tetragonal Rb2ZnGeSe4 [No. 121], -3% biaxial strain parallel to (100), zero out-of-plane strain
functional: DFT (PBEsol)
remark: without LO-TO splitting
highest Γ-point phonon frequency: 285 cm-1